Computed values

YSbO₃ (R3m) by r2SCAN -> formation energy -2.60 eV/atom
YPd₃Sn₂ (P6₃/mmc) by r2SCAN -> formation energy -0.77 eV/atom
RuCuP (F4̄3m) by HSE06 (remark: doubtful: it includes the strain energy of another functional's geometry) -> formation energy -0.30 eV/atom
Np₂H₂TeS (P3̄m1) by r2SCAN -> formation energy -1.37 eV/atom
CaZn₃Se₄ (P4̄3m) by LDA -> formation energy -0.83 eV/atom
Ti₅TaRh₄ (P4/mmm) by r2SCAN -> formation energy -0.66 eV/atom
AgCu₃ (Cmmm) by rSCAN -> formation energy 0.11 eV/atom
Ca₂RhO₄ (Cmmm) by r2SCAN -> formation energy -2.27 eV/atom